Simulation summary

MgPt2Sn in I4/mmm was studied in DFT-PBEsol, where its density of electronic states g(E) within roughly 0.2 eV on either side of the Fermi level equals 0.381 states/eV per atom and its average Fermi velocity equals 9.091 10⁵ m/s.